## PdInSb (Fmmm)
vdW-DF-C09 results
volume of the conventional unit cell: 507.4 Å³
number of atoms in the cell: 24

## trigonal SrAl$_{3}$Ge$_{2}$ (P-3m1)
r2SCAN meta-GGA results
unit cell volume (Z = 1): 125.6 Å³
volume per atom: 20.94 Å³

## C7H10Se5 (P1)
DFT-LDA results
unit-cell volume: 254.5 Å³
number of atoms in the cell: 22

## trigonal Li$_{5}$Co$_{2}$F$_{12}$ (P312)
r²SCAN+U results
cell volume (Z = 1): 176.9 Å³
volume per atom: 9.310 Å³

## monoclinic ReCoCu$_{2}$AuGe (Cm)
r2SCAN meta-GGA results
conventional cell volume: 1987 Å³
number of atoms in the cell: 144

## hexagonal Al$_{2}$SeS (P-6m2)
PBE+D4 results
unit cell volume (8 atoms): 182.7 Å³

## hexagonal TaNb$_{2}$N$_{3}$ (P-62c)
PET-OMat-S (machine-learned potential) results
conventional cell volume: 139.9 Å³
number of atoms in the cell: 12

## Pd3Ga2Sn4 (P-3m1)
r2SCAN meta-GGA results
unit-cell volume (9 atoms): 188.5 Å³

## rhombohedral AgCu$_{2}$Sb$_{4}$ (R-3m)
HSE06 hybrid DFT results
remark: doubtful: it relaxed to a cell whose proportions differ from the given one's by over 8%
cell volume (hexagonal axes): 471.5 Å³
number of formula units Z: 3

## tetragonal CaIrSi$_{3}$ (I4mm)
r2SCAN meta-GGA results
unit cell volume: 173.0 Å³
number of atoms in the cell: 10
volume per atom: 17.30 Å³

## β1-NiZn
r2SCAN meta-GGA results
unit cell volume (2 atoms): 23.14 Å³

## In3GaO6 (R3)
DFT (PBEsol) results
cell volume V (hexagonal axes): 358.3 Å³
number of atoms in the cell: 30

## RbVS2 (R-3m)
DFT (PBEsol) results
unit cell volume (hexagonal axes): 250.9 Å³
number of atoms in the cell: 12

## cubic Hg$_{3}$In$_{2}$ (I-43d)
r2SCAN meta-GGA results
unit cell volume: 1113 Å³
number of atoms in the cell: 40

## rhombohedral Cd$_{2}$Zn$_{3}$SSe$_{4}$ (R3m)
PBEsol+D3(BJ) results
volume of the conventional unit cell (hexagonal axes, 30 atoms): 694.3 Å³
volume per atom: 23.14 Å³

## monoclinic Cu$_{2}$InS$_{3}$ (Cc)
r2SCAN meta-GGA results
conventional cell volume: 475.4 Å³
number of formula units Z: 4
volume per atom: 19.81 Å³

## MgIrSn (P4/nmm)
r2SCAN meta-GGA results
unit cell volume: 125.2 Å³
number of atoms in the cell: 6
volume per atom: 20.86 Å³

## Hf2FeIn (P4/mmm)
SG4 results
unit cell volume: 72.21 Å³
number of atoms in the cell: 4

## rhombohedral aluminum monoselenide (R-3m)
r²SCAN+rVV10 results
volume of the unit cell (hexagonal axes, 12 atoms): 301.0 Å³

## hexagonal ScFe$_{3}$B$_{2}$ (P6/mmm)
r2SCAN meta-GGA results
unit-cell volume: 64.14 Å³
number of formula units Z: 1

## hexagonal TiFeAs (P-62m)
r2SCAN meta-GGA results
unit cell volume (9 atoms): 119.9 Å³
volume per atom: 13.32 Å³

## tetragonal MgPd$_{2}$Cu (P4/mmm)
DFT-LDA results
unit cell volume: 54.69 Å³
number of formula units Z: 1
volume per atom: 13.67 Å³

## monoclinic CdHfRe$_{2}$Fe$_{2}$ (Pm)
MACE-MPA-0 (machine-learned potential) results
volume of the conventional unit cell: 187.8 Å³
number of atoms in the cell: 12

## L12 TiPt$_{3}$
DFT-LDA results
unit cell volume: 58.10 Å³
number of atoms in the cell: 4

## tetragonal neptunium diarsenide (P4/nmm)
PET-OMat-S (machine-learned potential) results
volume of the conventional unit cell (Z = 2): 126.6 Å³

## rhombohedral LiBiPoI$_{2}$ (R3m)
optB86b-vdW results
volume of the conventional unit cell (hexagonal axes, 15 atoms): 548.4 Å³

## monoclinic Zn$_{4}$TaNbN$_{6}$ (C2)
HSE06 hybrid DFT results
cell volume: 298.3 Å³
number of formula units Z: 2

## Cs6PdTa4Cl4F24 (P-1)
r²SCAN+rVV10 results
volume of the unit cell: 800.7 Å³
number of atoms in the cell: 39

## tetragonal Hf$_{3}$Ti$_{3}$Ni$_{4}$Zn$_{2}$ (I4/mmm)
DFT (PBEsol) results
conventional cell volume: 357.7 Å³
number of formula units Z: 2
volume per atom: 14.90 Å³

## Ti3Ga2 (R-3m)
r2SCAN meta-GGA results
unit cell volume (hexagonal axes, 15 atoms): 240.9 Å³

## hexagonal GST-147 (P-3m1)
rev-vdW-DF2 results
conventional cell volume: 379.4 Å³
number of atoms in the cell: 12

## monoclinic CoRuBr$_{6}$ (C2/m)
r²SCAN+rVV10 results
cell volume V: 412.9 Å³
number of atoms in the cell: 16